First-principles data

Task: estimate the derived from HSE06, and from the Bethe-Salpeter equation (on r2SCAN's bands, from G0W0's gap), with any spin-orbit correction result for rhombohedral AsPO4 [R3, rhombohedral] (gap: G0W0).
Answer: photon energy of the first bright exciton, with its try's spin-orbit shift 6.03 eV